Simulation summary

B2NP [No. 160] by DFT (PBEsol) -> volume of the conventional unit cell (hexagonal axes, 12 atoms) 104.5 Å³
Cr2CGe MAX phase [No. 194] by rSCAN -> volume of the conventional unit cell (8 atoms) 87.87 Å³
TiTaSiGe [No. 31] by DFT (PBE) -> volume of the conventional unit cell 129.6 Å³, number of formula units Z 2
BaGeF6 [Fm-3m] by SCAN+rVV10 -> volume of the conventional unit cell 666.5 Å³, number of atoms in the cell 32
Sc2NiCu3 [No. 166] by r2SCAN meta-GGA -> volume of the conventional unit cell (hexagonal axes, 18 atoms) 259.0 Å³, volume per atom 14.39 Å³
MoSi2-type Ti2Zn [I4/mmm] by r2SCAN meta-GGA -> volume of the conventional unit cell (Z = 2) 96.48 Å³, volume per atom 16.08 Å³
Cu2SnSe2S [No. 9] by HSE06 hybrid DFT -> volume of the conventional unit cell (Z = 4) 539.0 Å³, volume per atom 22.46 Å³
HfTiN2 [No. 166] by PET-OMat-S (machine-learned potential) -> volume of the conventional unit cell (hexagonal axes) 128.6 Å³, number of formula units Z 3
Sc3Fe2CoSn3 [No. 189] by DFT (PBE) -> volume of the conventional unit cell 162.7 Å³, number of atoms in the cell 9
Al5P4As [No. 44] by r2SCAN meta-GGA -> volume of the conventional unit cell (20 atoms) 418.6 Å³
Ba2CuZrS5 [No. 36] by r2SCAN+rVV10 -> volume of the conventional unit cell (36 atoms) 873.4 Å³, volume per atom 24.26 Å³
Sr13Al6Ge8O [C2/m] by r2SCAN meta-GGA -> volume of the conventional unit cell 1599 Å³, number of formula units Z 2
AgIrP2Se6 [No. 163] by r2SCAN+rVV10 -> volume of the conventional unit cell (20 atoms) 463.0 Å³
CdGe6Te7 [No. 160] by r2SCAN+rVV10 -> volume of the conventional unit cell (hexagonal axes, 42 atoms) 1131 Å³
SiSb [R3m] by optB88-vdW -> volume of the conventional unit cell (hexagonal axes, Z = 6) 347.0 Å³
BiAlSiO5 [No. 15] by DFT (PBE) -> volume of the conventional unit cell 370.9 Å³, number of atoms in the cell 32
MgHg3S4 [No. 12] by HSE06 hybrid DFT -> volume of the conventional unit cell (16 atoms) 348.8 Å³, volume per atom 21.80 Å³
Ir2PtNiAl2 [No. 99] by PET-OMat-S (machine-learned potential) -> volume of the conventional unit cell (Z = 1) 81.70 Å³
KIrTe2 [P-3m1] by LDA+SOC -> volume of the conventional unit cell 107.0 Å³, number of atoms in the cell 4
KVSe2O8 [No. 12] by SevenNet-l3i5 (machine-learned potential) -> volume of the conventional unit cell 385.4 Å³, number of formula units Z 2
Sn4PbSe5S [No. 12] by DFT (PBEsol) -> volume of the conventional unit cell (Z = 2) 584.8 Å³, volume per atom 26.58 Å³
rocksalt tin arsenide by AM05 -> volume of the conventional unit cell (8 atoms) 186.2 Å³
TiVW2 [Immm] by r2SCAN meta-GGA -> volume of the conventional unit cell (Z = 2) 123.0 Å³
HfSiS [No. 129] by PET-MAD-S 1.6 (machine-learned potential) -> volume of the conventional unit cell 99.37 Å³, number of atoms in the cell 6